Crystal  Space group  Functional  Free-carrier plasma frequency [eV]  r.m.s. Fermi speed [×10⁵ m/s]  ρ·λ [×10⁻¹⁶ Ω m²]  Smallest principal plasma frequency [eV]  Highest plasma frequency ω_p in any direction [eV]  ρλ product along the best axis [×10⁻¹⁶ Ω m²]
orthorhombic NbCr2Si6  No. 21  r²SCAN  1.10  2.24  102  0.58  1.61  53.9